Simulation summary

Crystal & Space group & Case & Method & Remark & Result \\
\hline
Sr$_{3}$MgPdO$_{6}$ & R$\bar{3}$c, No. 167 & - & DFT-r2SCAN & - & m$_{n}$* parallel to the (001) plane 7.4 mₑ; electron mass parallel to the c-axis 8.0 mₑ \\
Li2CaMgBr6 & R3 & on the lattice of Li2CaMgCl6 & DFT-PBEsol & - & bulk modulus B 60 GPa \\
Ba$_{4}$InSbO$_{8}$ & Cmmm, No. 65 & - & DFT-HSE06 & - & calculated band-gap energy 4.22 eV \\
Ta$_{4}$AuSiC$_{2}$ & P$\bar{6}$m2, No. 187 & - & DFT-r2SCAN & - & hyperbolic bandwidth 0.00 eV; average imaginary part of the interband relative permittivity (800–2500 nm) 39 \\
xenotime YPO4 & I41/amd & - & derived from r²SCAN and from diffusion Monte Carlo on cohesion (with LDA's fixed nodes) & - & E$_{coh}$/V (DMC) 0.546 eV/Å³ \\
BiSbTe$_{3}$ & R3m, No. 160 & - & r²SCAN+rVV10 & - & exfoliation energy per unit area 19.2 meV/Å^2; IP of the freestanding monolayer 5.305 eV; areal magnetization of an isolated monolayer 0 μB per nm²; calculated minimum vertical gap of the isolated monolayer minus its band gap 0.17 eV; calculated band gap increase from bulk to freestanding monolayer 0.53 eV \\
Hf$_{2}$Ti$_{2}$N$_{3}$ & C2/m, No. 12 & - & DFT-r2SCAN & - & magnetic moment 0.00 Bohr magnetons per atom \\
monoclinic LaVO$_{4}$ & - & O$_\text{i}$, at the chemical potential limit most favorable to the defect & r²SCAN with HSE06 band edges & - & energy of formation for net charge +1 with the electron chemical potential at the VBM 1.34 eV; energy of formation for net charge 0 with the electron chemical potential at the VBM 2.26 eV; energy of formation for net charge -1 with the electron chemical potential at the VBM 5.32 eV; energy of formation for net charge -2 with the electron chemical potential at the VBM 8.24 eV \\
ScZr$_{2}$GaC & P4/mmm, No. 123 & - & DFT-r2SCAN & - & ε$_{1}$ at 633 nm 20; imaginary part of the relative permittivity at 633 nm 18 \\
cubic RuSe$_{2}$ (100)/cubic NaBr (100) interface & - & - & r²SCAN+rVV10 with HSE06 band edges & - & barrier height for holes going from RuSe$_{2}$ to NaBr 1.79 eV; barrier height for electrons going from NaBr to RuSe$_{2}$ -2.32 eV \\
Ti3Ga & Pm-3m & - & DFT-r2SCAN & doubtful & avg. Fermi velocity v$_{F}$ 2.099 10⁵ m/s \\
K$_{2}$CdCr$_{2}$O$_{8}$·2H$_{2}$O & P$\bar{1}$, No. 2 & - & DFT-r2SCAN & - & electric field gradient V$_{zz}$ at Cr -1.14 ×10²¹ V/m²; quadrupole asymmetry parameter for chromium 0.80; abs(C$_{Q}$) for Cr 4.15 MHz; highest zero-field quadrupole resonance frequency of the Cr nuclei 2.28 MHz \\
ordered InP$_{0.5}$As$_{0.25}$Sb$_{0.25}$ & P3m1, No. 156 & -3% biaxial strain parallel to (0001) & DFT-PBEsol & without LO-TO splitting & maximum zone-center phonon frequency (no LO-TO splitting) 322 cm⁻¹ \\
GdCrBr6 & C2 & - & r²SCAN+U+rVV10 & - & ⟨μ$_{spin}$(Gd)⟩ including induced moments 7 Bohr magnetons; ⟨μ$_{spin}$(Cr)⟩ including induced moments 3 Bohr magnetons \\
monoclinic UMn₂K₃Se₆ & C2/m, #12 & - & r²SCAN+rVV10 & - & average atomic basin volume of potassium from Bader analysis 21.0 Å3; average atomic basin volume of manganese from Bader analysis 13.0 Å3; average atomic basin volume of uranium from Bader analysis 19.7 Å3; average atomic basin volume of selenium from Bader analysis 34.4 Å3 \\
Ta$_{4}$Nb$_{3}$W$_{2}$ & C2/m, No. 12 & - & DFT-r2SCAN & - & Ta 5d PDOS per atom integrated over occupied states 4.0; occupied Ta 5d band centre relative to E$_{F}$ -1.77 eV; Nb 4d PDOS per atom integrated over occupied states 4.3; occupied Nb 4d band centre relative to E$_{F}$ -1.85 eV; W 5d PDOS per atom integrated over occupied states 4.9; occupied W 5d band centre relative to E$_{F}$ -2.08 eV \\
Zr$_{4}$BN$_{3}$ & Pm$\bar{3}$m, No. 221 & dilute Si impurity & DFT-r2SCAN & it replaces N & E$_{sol}$ at the solubility limit 3.41 eV; volume difference relative to the pure host 15.1 Å³ per solute atom \\
Ti$_{3}$Rh$_{2}$IrGa$_{3}$ & P$\bar{6}$2m, No. 189 & - & DFT-r2SCAN & - & titanium 3d density of states at the Fermi energy per eV per titanium atom 0.51; rhodium 4d density of states at the Fermi energy per eV per rhodium atom 0.15; iridium 5d density of states at the Fermi energy per eV per iridium atom 0.10; gallium 4s density of states at the Fermi energy per eV per gallium atom 0.009; gallium 4p density of states at the Fermi energy per eV per gallium atom 0.094 \\
La$_{2}$YMg$_{9}$ & R$\bar{3}$m, No. 166 & - & DFT-r2SCAN & - & lanthanum 5d density of states at the Fermi energy per eV per lanthanum atom 1.77; lanthanum 4f density of states at the Fermi energy per eV per lanthanum atom 0.13; yttrium 4d density of states at the Fermi energy per eV per yttrium atom 1.58 \\
C$_{24}$H$_{22}$N$_{4}$O$_{8}$S$_{2}$ & P$\bar{1}$, No. 2 & - & r²SCAN+rVV10 & - & N 2p PDOS per atom integrated over occupied states 3.7; VBM-referenced center of mass of the occupied N 2p partial DOS -4.66 eV; S 3p PDOS per atom integrated over occupied states 1.7; VBM-referenced center of mass of the occupied S 3p partial DOS -6.88 eV \\
RuPt12Pd3 & P4/mmm & neutral C interstitial, 32-atom cell, from the pure elements & DFT-PBEsol & doubtful & defect formation energy 1.77 eV \\
MnCu$_{2}$Zn$_{6}$ & C2/m, No. 12 & - & DFT-r2SCAN & - & C$_{46}$ 0.0 GPa \\
Hf$_{2}$Zr$_{2}$CN$_{3}$ & P3m1, No. 156 & pressure: 1.5 GPa & r²SCAN+rVV10 & - & D(E) averaged from about 0.2 eV below to about 0.2 eV above E$_{F}$ 0.244 states/eV per atom \\
CuCr(PO$_{4}$)$_{2}$ & P2$_{1}$/m, No. 11 & - & r²SCAN+U & without LO-TO splitting & maximum zone-center phonon frequency (no LO-TO splitting) 1131 cm⁻¹ \\